Stillinger-Weber (force field) predicts that zinc-blende ZnSe (F-43m) (+3% biaxial strain in the (110) plane, other dimensions held) has an E_strain of 19.05 meV atom⁻¹ and a direction-averaged in-plane stress σ_ip (positive for tension) of 4.421 GPa.

PBE gives GaAlN₂ (R-3m, No. 166) (uniaxial strain ε = +1.6% along [0001]) an E_strain of 3.798 meV atom⁻¹ and a stress along the uniaxial loading direction (positive for tension) of 8.569 GPa.

PBE predicts that cubic SrF2 (Fm-3m) (-2.4% biaxial strain in the (001) plane) has an E_strain of 8.068 meV atom⁻¹ and a direction-averaged in-plane stress σ_ip (positive for tension) of -3.238 GPa.

SevenNet-0+D3(BJ) (machine-learned potential) gives Pb₃ZrTi₂O₉ (Pmm2, No. 25) (biaxial ε_∥ = +1%, (001) plane) an E_strain of 1.379 meV atom⁻¹ and a direction-averaged in-plane stress σ_ip (positive for tension) of 1.597 GPa.

PBE gives CdHgS₂ (P-4m2, No. 115) (biaxial ε_∥ = -1.5%, (001) plane) an E_strain of 1.762 meV atom⁻¹ and a direction-averaged in-plane stress σ_ip (positive for tension) of -0.681 GPa.

r²SCAN predicts that hcp Zn (P6₃/mmc, No. 194) (uniaxial strain ε = +2.4% along [11-20]) (remark: doubtful: the k-mesh, or the interpolation on it, may be too coarse) has an E_strain of 4.420 meV atom⁻¹ and a stress along the uniaxial loading direction (positive for tension) of 3.767 GPa.

r²SCAN gives skutterudite CoAs₃ (Im-3, No. 204) (shear strain of +3% between the [001] and [110] directions) an E_strain of 4.299 meV atom⁻¹ and a τ of 2.663 GPa.

optB88-vdW predicts that PbTiO₃ (P4mm, No. 99) (biaxial ε_∥ = +3%, (001) plane) has an E_strain of 11.61 meV atom⁻¹ and a direction-averaged in-plane stress σ_ip (positive for tension) of 5.402 GPa.

PET-OMat-S (machine-learned potential) gives CsTlTiF6 (P3m1) (-3% uniaxial strain along [11-20]) an E_strain of 1.283 meV atom⁻¹ and a stress along the uniaxial loading direction (positive for tension) of -0.687 GPa.

PBEsol gives InAl₂N₃ (I-4m2, No. 119) (biaxial ε_∥ = -3%, (001) plane) an E_strain of 15.49 meV atom⁻¹ and a direction-averaged in-plane stress σ_ip (positive for tension) of -7.164 GPa.

LDA predicts that NbW₃Se₈ (Pmm2, No. 25) (-3% biaxial strain parallel to (010), zero out-of-plane strain) has an E_strain of 30.06 meV atom⁻¹ and a direction-averaged in-plane stress σ_ip (positive for tension) of -8.650 GPa.

MACE-MPA-0+D3(BJ) (machine-learned potential) predicts that LuNbP2I2 (Pm) (+4.5% biaxial strain in the (100) plane, other dimensions held) has an E_strain of 29.88 meV atom⁻¹ and a direction-averaged in-plane stress σ_ip (positive for tension) of 3.748 GPa.

MACE-MPA-0 (machine-learned potential) predicts that LaBN₂ (P-1, No. 2) (biaxial ε_∥ = -3%, (010) plane) has an E_strain of 17.60 meV atom⁻¹ and a direction-averaged in-plane stress σ_ip (positive for tension) of -7.403 GPa.

GFN1-xTB (tight binding) predicts that 2H-SiC (P63mc) (+3% biaxial strain in the (10-10) plane) has an E_strain of 27.87 meV atom⁻¹ and a direction-averaged in-plane stress σ_ip (positive for tension) of 12.64 GPa.

PET-OMAD-S (machine-learned potential) gives BaCaMg₄As₄ (P2/m, No. 10) (-2.4% biaxial strain parallel to (001), zero out-of-plane strain) an E_strain of 10.82 meV atom⁻¹ and a direction-averaged in-plane stress σ_ip (positive for tension) of -3.082 GPa.

PET-OMAD-S (machine-learned potential) gives Mg₂CdZnS₄ (Pm, No. 6) (biaxial ε_∥ = +1.5%, (010) plane) an E_strain of 3.180 meV atom⁻¹ and a direction-averaged in-plane stress σ_ip (positive for tension) of 1.503 GPa.

PBEsol predicts that NaHF₂ (R-3m, No. 166) (-3.6% [0001] uniaxial strain, lateral dimensions fixed) has an E_strain of 4.858 meV atom⁻¹ and a stress along the uniaxial loading direction (positive for tension) of -3.546 GPa.

PBEsol predicts that Pb₂ZrTiO₆ (Pmm2, No. 25) (+2.25% biaxial strain parallel to (010), zero out-of-plane strain) has an E_strain of 9.697 meV atom⁻¹ and a direction-averaged in-plane stress σ_ip (positive for tension) of 4.712 GPa.

LDA predicts that AlB₂P₂As (I-4m2, No. 119) (uniaxial strain ε = +1% along [001]) has an E_strain of 1.014 meV atom⁻¹ and a stress along the uniaxial loading direction (positive for tension) of 2.228 GPa.

Tersoff (force field) gives zinc-blende SiGe (F-43m) (-1.5% biaxial strain in the (001) plane, other dimensions held) an E_strain of 6.200 meV atom⁻¹ and a direction-averaged in-plane stress σ_ip (positive for tension) of -3.213 GPa.

LDA gives zinc-blende BeSe (+1.5% [111] uniaxial strain, lateral dimensions fixed) an E_strain of 1.776 meV atom⁻¹ and a stress along the uniaxial loading direction (positive for tension) of 2.582 GPa.

PBE predicts that LaAuGe (P6₃mc, No. 186) (+1.5% biaxial strain parallel to (0001), zero out-of-plane strain) has an E_strain of 7.395 meV atom⁻¹ and a direction-averaged in-plane stress σ_ip (positive for tension) of 3.034 GPa.

PBE gives an atomically thin sheet of HfSeTe (+3.6% in-plane biaxial strain) an E_strain of 19.63 meV atom⁻¹ and an average in-plane stress (tensile positive) of 2.010 N/m.

LDA gives BN (Fmm2, No. 42) (biaxial ε_∥ = +1%, (010) plane) an E_strain of 6.019 meV atom⁻¹ and a direction-averaged in-plane stress σ_ip (positive for tension) of 10.72 GPa.

GFN1-xTB (tight binding) predicts that RuO₂ (P4₂/mnm, No. 136) (biaxial ε_∥ = +3%, (001) plane) has an E_strain of 17.36 meV atom⁻¹ and a direction-averaged in-plane stress σ_ip (positive for tension) of 7.326 GPa.

MACE-MPA-0 (machine-learned potential) predicts that ZnGeN₂ (R-3m, No. 166) (biaxial ε_∥ = +1%, (0001) plane) has an E_strain of 2.799 meV atom⁻¹ and a direction-averaged in-plane stress σ_ip (positive for tension) of 4.393 GPa.

PBE gives GaSb (biaxial ε_∥ = -0.75%, (110) plane) an E_strain of 1.019 meV atom⁻¹ and a direction-averaged in-plane stress σ_ip (positive for tension) of -0.744 GPa.

MEAM (force field) predicts that Li (Im-3m) (+1.6% biaxial strain in the (001) plane) has an E_strain of 1.362 meV atom⁻¹ and a direction-averaged in-plane stress σ_ip (positive for tension) of 0.400 GPa.

PBE+U predicts that CaSrTi₂O₆ (Pmm2, No. 25) (uniaxial strain ε = +1.5% along [100]) has an E_strain of 1.812 meV atom⁻¹ and a stress along the uniaxial loading direction (positive for tension) of 3.175 GPa.

PET-OMat-S (machine-learned potential) predicts that an atomically thin sheet of Hf₄PtS₈TeSe (+0.75% in-plane biaxial strain) has an E_strain of 0.938 meV atom⁻¹ and an average in-plane stress (tensile positive) of 0.521 N/m.

PBEsol predicts that B₂NAs (P-4m2, No. 115) (+2% biaxial strain parallel to (001), zero out-of-plane strain) has an E_strain of 10.95 meV atom⁻¹ and a direction-averaged in-plane stress σ_ip (positive for tension) of 9.039 GPa.

r²SCAN gives chalcopyrite-type LiPN₂ (uniaxial strain ε = +2% along [100]) an E_strain of 2.295 meV atom⁻¹ and a stress along the uniaxial loading direction (positive for tension) of 4.199 GPa.